Sc3Zr3FeBi2 (P-62m); DFT-r2SCAN; atomic volume 23.1 Å^3/atom
Mg2ZrIn (P4/mmm); DFT-r2SCAN; average Mg Bader charge 1.23 e; average Zr Bader charge -0.22 e; average In Bader charge -2.23 e